First-principles data

compound  space group  system  method  remark  result  expt.
CaTl3F  P4/nmm  -  r²SCAN+rVV10  -  current spin polarisation (positive for majority spin) 0.0 %; rms Fermi velocity 7.21 10⁵ m/s; lowest Drude plasma frequency in any crystal direction 0.83 eV; ρλ product 19.8 10⁻¹⁶ Ω m²; ρλ along the best axis 13.5 10⁻¹⁶ Ω m²; ρλ along the worst axis 288.8 10⁻¹⁶ Ω m²  -
InZrCN  P4/mmm  (110) surface, 4.6 Å film  LDA  doubtful  D(E) averaged from about 0.2 eV below to about 0.2 eV above EF 0.095 states/eV per atom  -
copper gallium iodide CuGaI4  I-4  -  HSE06+D3  -  formation energy -0.48 eV per atom  -
calcium iridium phosphide CaIrP  P213  -  r²SCAN  -  density 7.40 g/cm³; energy relative to the most stable decomposition products -92 meV per atom; cohesive energy per atom 5.33 eV per atom; D(EF) 0.19 per eV per atom  -
β-MgCl2  -  nanosheet, 1 layer  PBE+D3  -  cleavage energy Ecl 0.22 J m-2  -
barium iron sulfide BaFe2S3  Cmcm  -  r²SCAN  -  shear modulus G 20 GPa; Young's modulus of elasticity 52 GPa  -
AgBiSCl2  Cmcm  -  HSE06  -  theoretical minimum vertical gap between the valence and conduction bands 1.97 eV  -
SiC  P3m1  -  PBEsol on HSE06 bands with spin–orbit coupling  -  300 K ab-plane hole mobility μh 173.6 cm² V⁻¹ s⁻¹; hole mobility along the c axis at room temperature 2.473 cm² V⁻¹ s⁻¹; mean μp within the strained plane at room temperature 173.6 cm² V⁻¹ s⁻¹; hole drift mobility perpendicular to the plane of strain (T = 300 K) 2.473 cm² V⁻¹ s⁻¹  SiC (4H, P63mc): hole mobility 120 cm²/(V s) (in the basal plane, 298 K), hole mobility 120 cm²/(V s) (along c, 298 K); SiC (6H, P63mc): hole mobility 40 cm²/(V s) (300 K, drift mobility)